Calculated properties

Task: estimate the r2SCAN meta-GGA result for the (010) surface of Sc2Cd3In3 (Pmmm).
Answer: surface energy σ 0.98 J m-2

Q: What does r2SCAN+rVV10 give for C12H16AuS8 (P1, No. 1)?
A: The lightness (L*) is 45, the CIE a* is -2, the b* value is -3 and the C* (CIELAB color) is 4.